* HfTi5C5 [C2/m]: r2SCAN energy above the convex hull 75 meV per atom, cohesive energy of the solid 7.09 eV/atom, DOS at E_F 0.34 per eV per atom, band-structure Sommerfeld coefficient γ_band 8.9 mJ/(mol K²), mass density 6.24 g/cm³, formation enthalpy with spin-orbit coupling -0.920 eV/atom
* SrNi6Sn6 [Immm]: r2SCAN energy above the convex hull 128 meV per atom, cohesive energy of the solid 3.98 eV/atom, DOS at E_F 0.59 per eV per atom, band-structure Sommerfeld coefficient γ_band 18.1 mJ/(mol K²), mass density 8.68 g/cm³, formation enthalpy with spin-orbit coupling -0.185 eV/atom
* Ba2Cu2CoAmO7 [Pmm2]: r2SCAN+U energy above the convex hull 58 meV per atom, DOS at E_F 0.12 per eV per atom, band-structure Sommerfeld coefficient γ_band 3.8 mJ/(mol K²), mass density 7.65 g/cm³, formation enthalpy with spin-orbit coupling -2.095 eV/atom
* Ti4CN3 [R-3m]: r2SCAN energy above the convex hull 11 meV per atom, cohesive energy of the solid 6.81 eV/atom, DOS at E_F 0.35 per eV per atom, band-structure Sommerfeld coefficient γ_band 6.56 mJ/(mol K²), mass density 5.29 g/cm³
* Ag3PtF8 [C222]: r2SCAN energy above the convex hull 59 meV per atom, cohesive energy of the solid 3.14 eV/atom, DOS at E_F 0.47 per eV per atom, band-structure Sommerfeld coefficient γ_band 13.3 mJ/(mol K²), mass density 5.29 g/cm³, formation enthalpy with spin-orbit coupling -1.372 eV/atom
* Ca4ZnIn [C2/c]: r2SCAN energy above the convex hull 60 meV per atom, cohesive energy of the solid 2.32 eV/atom, DOS at E_F 0.53 per eV per atom, band-structure Sommerfeld coefficient γ_band 7.56 mJ/(mol K²), mass density 2.97 g/cm³
* V14WCr [Cmmm]: r2SCAN energy above the convex hull 19 meV per atom, cohesive energy of the solid 4.80 eV/atom, DOS at E_F 1.41 per eV per atom, band-structure Sommerfeld coefficient γ_band 53.1 mJ/(mol K²), mass density 7.34 g/cm³, formation enthalpy with spin-orbit coupling 0.001 eV/atom
* chalcopyrite CdSnSb2: r2SCAN+rVV10 energy above the convex hull 0.0 meV per atom, cohesive energy of the solid 2.65 eV/atom, DOS at E_F 0.001 per eV per atom, band-structure Sommerfeld coefficient γ_band 0.012 mJ/(mol K²), mass density 5.73 g/cm³, formation enthalpy with spin-orbit coupling -0.054 eV/atom
* Ba7Sr8 [P42/mnm]: r2SCAN energy above the convex hull 42 meV per atom, cohesive energy of the solid 1.88 eV/atom, DOS at E_F 0.97 per eV per atom, band-structure Sommerfeld coefficient γ_band 34.2 mJ/(mol K²), mass density 2.97 g/cm³
* LaMg14Al [P-6m2]: r2SCAN energy above the convex hull 112 meV per atom, cohesive energy of the solid 1.93 eV/atom, DOS at E_F 0.48 per eV per atom, band-structure Sommerfeld coefficient γ_band 18.2 mJ/(mol K²), mass density 2.23 g/cm³
* Sc2MgRh [P4/mmm]: r2SCAN energy above the convex hull 10 meV per atom, cohesive energy of the solid 4.35 eV/atom, DOS at E_F 0.68 per eV per atom, band-structure Sommerfeld coefficient γ_band 6.36 mJ/(mol K²), mass density 4.51 g/cm³
* Ca2Pd6As2P3 [I4/mmm]: r2SCAN energy above the convex hull 50 meV per atom, cohesive energy of the solid 4.18 eV/atom, DOS at E_F 0.40 per eV per atom, band-structure Sommerfeld coefficient γ_band 12.3 mJ/(mol K²), mass density 7.17 g/cm³
* LaInSnBi [Pmmm]: r2SCAN+rVV10 energy above the convex hull 24 meV per atom, cohesive energy of the solid 3.85 eV/atom, DOS at E_F 0.47 per eV per atom, band-structure Sommerfeld coefficient γ_band 4.44 mJ/(mol K²), mass density 8.53 g/cm³, formation enthalpy with spin-orbit coupling -0.627 eV/atom
* YTa2Co9 [R-3m]: r2SCAN energy above the convex hull 58 meV per atom, cohesive energy of the solid 5.28 eV/atom, DOS at E_F 1.10 per eV per atom, band-structure Sommerfeld coefficient γ_band 31.2 mJ/(mol K²), mass density 10.33 g/cm³, formation enthalpy with spin-orbit coupling -0.066 eV/atom
* LaNiSi2 [Cmmm]: r2SCAN energy above the convex hull 69 meV per atom, cohesive energy of the solid 5.24 eV/atom, DOS at E_F 0.47 per eV per atom, band-structure Sommerfeld coefficient γ_band 4.44 mJ/(mol K²), mass density 5.82 g/cm³
* Nb4Al2CN [P-3m1]: r2SCAN energy above the convex hull 82 meV per atom, cohesive energy of the solid 6.36 eV/atom, DOS at E_F 0.29 per eV per atom, band-structure Sommerfeld coefficient γ_band 5.44 mJ/(mol K²), mass density 6.58 g/cm³
* MoCo3Ni12 [P4/mmm]: r2SCAN energy above the convex hull 49 meV per atom, cohesive energy of the solid 4.70 eV/atom, DOS at E_F 1.13 per eV per atom, band-structure Sommerfeld coefficient γ_band 42.6 mJ/(mol K²), mass density 9.30 g/cm³
* MgAl7 [Fm-3m]: r2SCAN energy above the convex hull 20 meV per atom, cohesive energy of the solid 3.34 eV/atom, DOS at E_F 0.30 per eV per atom, band-structure Sommerfeld coefficient γ_band 5.68 mJ/(mol K²), mass density 2.67 g/cm³
* MgNiIrAl [F-43m]: r2SCAN energy above the convex hull 21 meV per atom, cohesive energy of the solid 4.87 eV/atom, DOS at E_F 0.37 per eV per atom, band-structure Sommerfeld coefficient γ_band 3.52 mJ/(mol K²), mass density 9.41 g/cm³, formation enthalpy with spin-orbit coupling -0.589 eV/atom
* WCo5Pt6 [Cmmm]: r2SCAN energy above the convex hull 27 meV per atom, cohesive energy of the solid 5.63 eV/atom, DOS at E_F 0.52 per eV per atom, band-structure Sommerfeld coefficient γ_band 14.6 mJ/(mol K²), mass density 16.66 g/cm³, formation enthalpy with spin-orbit coupling -0.149 eV/atom
* Ta2Nb5Co6 [R-3m]: r2SCAN energy above the convex hull 48 meV per atom, cohesive energy of the solid 5.98 eV/atom, DOS at E_F 0.90 per eV per atom, band-structure Sommerfeld coefficient γ_band 27.7 mJ/(mol K²), mass density 10.51 g/cm³, formation enthalpy with spin-orbit coupling -0.100 eV/atom
* Ca2PtGe3 [Fmmm]: r2SCAN energy above the convex hull 11 meV per atom, cohesive energy of the solid 4.39 eV/atom, DOS at E_F 0.34 per eV per atom, band-structure Sommerfeld coefficient γ_band 4.74 mJ/(mol K²), mass density 6.19 g/cm³, formation enthalpy with spin-orbit coupling -0.796 eV/atom
* Y5Ru2In [I4/mcm]: r2SCAN energy above the convex hull 2 meV per atom, cohesive energy of the solid 4.87 eV/atom, DOS at E_F 0.67 per eV per atom, band-structure Sommerfeld coefficient γ_band 12.72 mJ/(mol K²), mass density 6.19 g/cm³
* In2Zr2TiS6 [C2/m]: r2SCAN energy above the convex hull 43 meV per atom, cohesive energy of the solid 4.88 eV/atom, DOS at E_F 0.23 per eV per atom, band-structure Sommerfeld coefficient γ_band 6.1 mJ/(mol K²), mass density 4.22 g/cm³
* HfIr2 [C2/m]: r2SCAN energy above the convex hull 63 meV per atom, cohesive energy of the solid 7.73 eV/atom, DOS at E_F 0.39 per eV per atom, band-structure Sommerfeld coefficient γ_band 2.79 mJ/(mol K²), mass density 19.44 g/cm³, formation enthalpy with spin-orbit coupling -0.859 eV/atom
* Fe3Rh2Pd3 [Pmmm]: r2SCAN energy above the convex hull 79 meV per atom, cohesive energy of the solid 4.76 eV/atom, DOS at E_F 0.51 per eV per atom, band-structure Sommerfeld coefficient γ_band 9.60 mJ/(mol K²), mass density 10.3 g/cm³
* FeB [Cmcm]: r2SCAN energy above the convex hull 0.0 meV per atom, cohesive energy of the solid 5.69 eV/atom, DOS at E_F 0.46 per eV per atom, band-structure Sommerfeld coefficient γ_band 2.18 mJ/(mol K²), mass density 6.87 g/cm³ [observed: FeB (Pnma): Sommerfeld coefficient 10.33 mJ/(mol K²), density 6.75 g/cm³]
* Ba2Mg6In [C2/m]: r2SCAN energy above the convex hull 68 meV per atom, cohesive energy of the solid 1.99 eV/atom, DOS at E_F 0.53 per eV per atom, band-structure Sommerfeld coefficient γ_band 11.16 mJ/(mol K²), mass density 3.25 g/cm³
* Sr3Cu2Sn7 [Cmmm]: r2SCAN energy above the convex hull 46 meV per atom, cohesive energy of the solid 3.42 eV/atom, DOS at E_F 0.36 per eV per atom, band-structure Sommerfeld coefficient γ_band 10.2 mJ/(mol K²), mass density 6.36 g/cm³, formation enthalpy with spin-orbit coupling -0.416 eV/atom
* Ce4U2O11 [C2]: r2SCAN+U energy above the convex hull 59 meV per atom, DOS at E_F 1.03 per eV per atom, band-structure Sommerfeld coefficient γ_band 41.3 mJ/(mol K²), mass density 8.01 g/cm³, Fermi-level density of states g(E_F) in the presence of SOC 1.02 per eV per atom
* Ca2MgAg2 [P4/mbm]: r2SCAN energy above the convex hull 20 meV per atom, cohesive energy of the solid 2.59 eV/atom, DOS at E_F 0.52 per eV per atom, band-structure Sommerfeld coefficient γ_band 6.20 mJ/(mol K²), mass density 4.12 g/cm³
* MnNiSi2 [Cm]: r2SCAN energy above the convex hull 107 meV per atom, cohesive energy of the solid 4.61 eV/atom, DOS at E_F 0.12 per eV per atom, band-structure Sommerfeld coefficient γ_band 1.16 mJ/(mol K²), mass density 6.37 g/cm³